Simulation summary

r²SCAN predicts that Sr$_6$Li$_2$SbAsO$_{12}$ in R$\bar{3}$ has a unit cell volume (hexagonal axes) of 894.6 Å³, a number of formula units Z of 3 and a volume per atom of 13.55 Å³.

GGA-PBEsol gives AuScO$_2$ in R$\bar{3}$m a unit cell volume (hexagonal axes) of 162.6 Å³, a number of formula units Z of 3 and a volume per atom of 13.55 Å³.

PET-OMat-S (machine-learned potential) gives TiLa$_2$ZnO$_6$ in R$\bar{3}$ a unit cell volume (hexagonal axes, 30 atoms) of 378.2 Å³ and a volume per atom of 12.61 Å³.

r2SCAN-L predicts that HgCa$_3$O in Pm$\bar{3}$m has a unit cell volume of 111.8 Å³ and a number of atoms in the cell of 5.

r²SCAN predicts that InGaAl2P4 in Cm has a unit cell volume of 346.8 Å³ and a number of formula units Z of 2.

DFT-LDA predicts that BiAsTe$_3$ in Cm has a unit cell volume (20 atoms) of 618.0 Å³.

GGA-PBEsol predicts that HgMg$_3$N$_2$O in P4/mmm has a unit cell volume (7 atoms) of 82.53 Å³.

GGA-PBEsol predicts that GeSbO$_2$I in I4mm has a unit cell volume (10 atoms) of 185.0 Å³.

HSE predicts that NbTa$_4$VC$_6$ in P$\bar{3}$m1 has a unit cell volume of 127.8 Å³ and a number of atoms in the cell of 12.

GGA-PBEsol predicts that ScSeS in P-1 has a unit cell volume of 122.5 Å³, a number of atoms in the cell of 6 and a volume per atom of 20.41 Å³.

GGA-PBEsol gives W$_3$NbTa$_4$C$_4$ in Pm a unit cell volume (12 atoms) of 157.4 Å³.

GGA-PBEsol gives Cu$_2$LaP$_2$ in I4/mmm a unit cell volume (Z = 2) of 163.6 Å³.

SevenNet-l3i5 (machine-learned potential) predicts that ordered Ge$_{2.5}$Si$_{0.5}$N$_4$ in R$\bar{3}$m has a unit cell volume (hexagonal axes, 42 atoms) of 417.9 Å³ and a volume per atom of 9.951 Å³.

DFT-LDA gives IrCaNaH$_6$ in I$\bar{4}$m2 a unit cell volume (Z = 2) of 173.5 Å³.

r2SCAN+rVV10 predicts that Cu4Co3IrTe8 in R-3m has a unit cell volume (hexagonal axes) of 1154 Å³ and a number of formula units Z of 3.

r2SCAN0 predicts that Na$_4$Hf$_3$O$_9$ in P2$_1$2$_1$2$_1$ has a unit cell volume of 805.1 Å³, a number of formula units Z of 4 and a volume per atom of 12.58 Å³.